Simulation summary

[r²SCAN] Au1 Ir1 Ti2 (Fm-3m): unit cell volume (Z = 4) = 255.4 Å³
[r²SCAN] cubic RbCdF3 (Pm-3m): cell volume V (5 atoms) = 86.10 Å³, volume per atom = 17.22 Å³
[GGA-PBEsol] Au2 In1 Pt1 (P4/mmm): unit cell volume (Z = 1) = 68.49 Å³, volume per atom = 17.12 Å³
[mBEEF] Ag1 Al1 Cu1 Ni1 (Pmmm): cell volume V = 51.91 Å³, number of atoms in the cell = 4